Cu2Bi2O2SSe (P4mm, no. 99), uniaxial strain ∥ [001]: -1.2%; r2SCAN+D3(BJ); energy relative to the unstrained structure 0.559 meV per atom; uniaxial stress (tension positive) -0.908 GPa
AlMo3O6 (P1, no. 1); r²SCAN; total magnetic moment per atom 0.0 μB/atom
ZnCrN2 (Pna21); r²SCAN; mean Bader charge on zinc atoms 1.14 e; mean Bader charge on chromium atoms 1.70 e; mean Bader charge on nitrogen atoms -1.42 e
SrRh6Sn3Sb (P-6m2, no. 187); r²SCAN; imaginary part of the dielectric constant due to interband transitions at 3 eV 12; imaginary part of the dielectric constant due to interband transitions at 5 eV 6.3
Fr3AgF6 (C2/m); r²SCAN; dNN(Ag–F) 2.09 Å; dNN(Fr–F) 2.90 Å
marcasite-type osmium ditelluride, (1 1 0) facet; r²SCAN; E_surf 1.2 J m⁻²
Y2CSe (P63/mmc, no. 194); r²SCAN; density ρ 5.49 g/cm^3; E_compound − E_competing phases 12 meV per atom; energy of cohesion 5.99 eV/atom
NaBi3O4Br2 (Amm2, no. 38), (1 1 0) facet, thickness t = 7.8 Å; r²SCAN; VBM depth below vacuum 5.6 eV